When the (100) surface of Cu₂GeS₂Te₂Zn in No. 5 is calculated with r²SCAN, the surface ionization energy is 4.76 eV.

We ran r²SCAN on C₃Cr₄Nb₂Zn₃ in No. 15 and found that its electrons per atom (filled shells, Nb 4d) is 4.2, its band centre from the Fermi level (filled shells, Nb 4d) is -3.06 eV, its electrons per atom (filled shells, Cr 3d) is 5.2, its band centre from the Fermi level (filled shells, Cr 3d) is -2.55 eV, its electrons per atom (filled shells, Zn 3d) is 9.9 and its band centre from the Fermi level (filled shells, Zn 3d) is -7.28 eV.

When AgAu₄CaMg₂ in No. 166 is calculated with r²SCAN, the shear modulus is 16.9 GPa, the Young's modulus is 45.9 GPa, the Poisson ratio is 0.36, the density is 10.4 g/cm³, the hydrostatic bulk modulus is 42.9 GPa and the universal anisotropy index is 6.1.

We ran r²SCAN on Zr4Ir4Si3Ge in Pm (-4.5% uniaxial strain along [100]) and found that its longest distance from Ge to its first shell of neighbours is 2.828 Å and its mean transverse strain is 1.332 %.

When C₄H₁₀Cl₂FeN₂ in No. 15 is calculated with r²SCAN+rVV10, the bulk modulus is 23 GPa.

We ran GGA-PBEsol on Fe6GaTl in P4/mmm (-0.75% biaxial strain in the (001) plane) and found that its energy relative to the unstrained cell is 0.673 meV/atom and its mean in-plane stress, positive in tension is -1.131 GPa.

We ran r²SCAN on Cu₁₄PtZn in No. 38 and found that its states at the Fermi level per eV per atom of its element (Pt 5d) is 0.20, its states at the Fermi level per eV per atom of its element (Cu 3d) is 0.090 and its states at the Fermi level per eV per atom of its element (Zn 3d) is 0.008.

We ran r²SCAN on TaNb5C4 in C2/m and found that its formation energy is -0.61 eV/atom.

We ran r²SCAN with HSE06 band edges on interstitial O in fergusonite LuNbO₄ in No. 15 and found that its zero phonon line (electron capture at charge -1) is 2.48 eV, its relaxation energy (electron capture at charge -1) is 1.06 eV, its mean phonon energy (electron capture at charge -1) is 60 meV, its lower bound on the Huang Rhys factor (electron capture at charge -1) is 17.8, its classical barrier to nonradiative capture (electron capture at charge -1) is 0.48 eV and its emission peak if radiative (electron capture at charge -1) is 1.42 eV.

When GaLi₃Zn in No. 11 is calculated with r²SCAN, the plasma frequency is 5.40 eV, the rms Fermi velocity is 8.52 ×10⁵ m/s, the resistivity times mean free path is 15.1 ×10⁻¹⁶ Ω m², the lowest plasma frequency is 3.90 eV, the highest plasma frequency is 6.65 eV and the resistivity times mean free path along best axis is 10.2 ×10⁻¹⁶ Ω m².

We ran SevenNet-0+D3(BJ) (machine-learned potential) on O1-NiO₂ (+1.6% uniaxial strain along [1-100], other dimensions held) and found that its energy relative to the unstrained cell is 2.204 meV/atom and its uniaxial stress, positive in tension is 4.409 GPa.

When CaNi2TeO6 in R-3 (temperature: 300) is calculated with Boltzmann equation in PET-OMat, on a structure that the potential relaxed and DFT didn't, the mean lattice thermal conductivity at 300 K by the Boltzmann equation in a learned potential is 10.07 W/(m K), the lattice thermal conductivity in its best direction at 300 K by the Boltzmann equation in a learned potential is 12.89 W/(m K), the lattice thermal conductivity in its worst direction at 300 K by the Boltzmann equation in a learned potential is 4.43 W/(m K), the ratio of the best direction's lattice thermal conductivity to the worst's at 300 K by the Boltzmann equation in a learned potential is 2.91, the mean lattice thermal conductivity with one isotope of each element at 300 K by the Boltzmann equation in a learned potential is 10.22 W/(m K) and the mean width of the phonons, as a share of their frequency, at 300 K by the Boltzmann equation in a learned potential is 1.43 %.